Within a learned potential, on slabs that it relaxed and DFT didn't, K4MgWN4 (I222) is found to have a mean surface energy of the equilibrium shape, from slabs that a learned potential relaxed and DFT didn't of 0.74 J/m², a share of the equilibrium shape on its main form of face, from slabs that a learned potential relaxed and DFT didn't of 34 %, a flatness of the equilibrium shape, from slabs that a learned potential relaxed and DFT didn't of 1.36, an elongation of the equilibrium shape, from slabs that a learned potential relaxed and DFT didn't of 1.46 and a sphericity of the equilibrium shape, from slabs that a learned potential relaxed and DFT didn't of 0.89.
Ti4Ge4Sb3Te (P4/nmm) was studied in a learned potential, on slabs that it relaxed and DFT didn't, where its mean surface energy of the equilibrium shape, from slabs that a learned potential relaxed and DFT didn't equals 0.71 J/m², its share of the equilibrium shape on its main form of face, from slabs that a learned potential relaxed and DFT didn't equals 64 %, its flatness of the equilibrium shape, from slabs that a learned potential relaxed and DFT didn't equals 3.77, its elongation of the equilibrium shape, from slabs that a learned potential relaxed and DFT didn't equals 1 and its sphericity of the equilibrium shape, from slabs that a learned potential relaxed and DFT didn't equals 0.70.
K2Ti4O9 (C2/m) was studied in a learned potential, on slabs that it relaxed and DFT didn't, where its mean surface energy of the equilibrium shape, from slabs that a learned potential relaxed and DFT didn't equals 0.63 J/m², its share of the equilibrium shape on its main form of face, from slabs that a learned potential relaxed and DFT didn't equals 43 %, its flatness of the equilibrium shape, from slabs that a learned potential relaxed and DFT didn't equals 1.63, its elongation of the equilibrium shape, from slabs that a learned potential relaxed and DFT didn't equals 1.3 and its sphericity of the equilibrium shape, from slabs that a learned potential relaxed and DFT didn't equals 0.80.